compound	space group	functional	result
La5Cu2Sb	#140	DFT (r2SCAN)	unit-cell volume 940.5 Å³; number of formula units Z 4
Hf2ZrC3	#164	optB88-vdW	volume of the conventional unit cell (6 atoms) 76.36 Å³; volume per atom 12.73 Å³
HfCu2Zn	#123	DFT (r2SCAN)	cell volume (Z = 1) 58.04 Å³; volume per atom 14.51 Å³
YSc2Ga3N6	#12	PET-OMAD-S (machine-learned potential)	unit cell volume 268.2 Å³; number of formula units Z 2
GaSb2P3	I-4m2	DFT-PBEsol	volume of the conventional unit cell 301.8 Å³; number of atoms in the cell 12
InZr2F9	#164	DFT-PBE	volume of the conventional unit cell 273.2 Å³; number of atoms in the cell 12
NdMo6Te8	#148	r²SCAN+rVV10	unit cell volume (hexagonal axes, Z = 3) 1117 Å³
Pb2ZnSi2O7	#136	DFT (r2SCAN)	volume of the conventional unit cell 684.5 Å³; number of formula units Z 4
Rb3VS4	#62	r²SCAN+rVV10	volume of the unit cell (Z = 4) 952.0 Å³
SnO2	#1	PW91	volume of the unit cell 318.9 Å³; number of atoms in the cell 12
SnSi5C6	#156	r²SCAN+D3(BJ)-ATM	volume of the conventional unit cell (12 atoms) 133.8 Å³
LaEuAl8	Cmmm	DFT-PBE	cell volume (Z = 2) 425.0 Å³; volume per atom 21.25 Å³
MnZr15O32	#1	PBE0	unit cell volume (Z = 1) 531.8 Å³
Lu4InGaN2	#187	hybrid DFT (HSE06)	cell volume V 151.4 Å³; number of formula units Z 1; volume per atom 18.93 Å³
C8H6Se2	#14	rVV10	unit cell volume (32 atoms) 384.6 Å³
half-Heusler HoNiSb	-	revPBE	conventional cell volume 259.3 Å³; number of atoms in the cell 12; volume per atom 21.61 Å³
K3Sr5Ge4Ta4O24	R-3m	DFT (r2SCAN)	unit cell volume (hexagonal axes) 1480 Å³; number of atoms in the cell 120
ordered Ge0.4Si0.6	#166	DFT (r2SCAN)	unit cell volume (hexagonal axes) 633.2 Å³; number of atoms in the cell 30
ordered TiTa0.5Nb0.5Co6	#123	DFT (r2SCAN)	unit cell volume 182.3 Å³; number of atoms in the cell 16
YbReSi2O7	#5	DFT (r2SCAN)	unit cell volume 261.8 Å³; number of atoms in the cell 22
RbMgZr2F11	#8	DFT (r2SCAN)	conventional cell volume 408.0 Å³; number of atoms in the cell 30
Co3Sn2S2	#166	DFT (r2SCAN)	unit-cell volume (hexagonal axes) 324.0 Å³; number of atoms in the cell 21; volume per atom 15.43 Å³
NbP	#216	DFT-PBEsol	cell volume V (8 atoms) 168.7 Å³
NdHI2	#194	rVV10	unit cell volume (8 atoms) 229.8 Å³